Calculations on Ta3AlC in Cmcm (on the lattice of Ta3GaC) with r2SCAN meta-GGA yield a lowest ω_opt(Γ) (< 0 if imaginary) of 98.86 1/cm.